DFT results

Mn₂₄HfSi₇O₃₂F₁₆ (space group #8) / r2SCAN+U / net moment per formula unit 0.00 μB
Mn₂V₄O₁₃ (space group #12) / r2SCAN+U / net moment per formula unit 0.00 μB
Ti₃NbP₅ (space group #12) / r2SCAN+rVV10 / magnetic moment 0.00 μB per formula unit
EuRuB₄ (space group #55) / DFT-r2SCAN / magnetic moment 6.25 μB/formula unit
Cs3Mo2Br9 (space group P-3m1) / r2SCAN+U / magnetic moment 0.00 μB per formula unit
silver tin diselenide (space group #141) / HSEsol / net magnetic moment 0.00 μB per formula unit
La₅AgZn₄ (space group #123) / DFT-r2SCAN / total magnetic moment 0.17 μB/formula unit
In31TcO31N (space group Cm) / DFT-r2SCAN (remark: the magnetic order is undecided) / total magnetic moment 3.00 μB/formula unit
EuPd2Si2 (space group I4/mmm) / r2SCAN0 (remark: in its own antiferromagnetic order) / total spin moment per formula unit 0.00 μB
Ti₂VAuC (space group #123) / DFT-r2SCAN / magnetic moment per formula unit 0.00 μB
Co₂Mn₃O₈ (space group #31) / r2SCAN+U / net moment 3.00 μB/formula unit
double perovskite cesium sodium lanthanum chloride / DFT-r2SCAN / total spin moment 0.00 μB/formula unit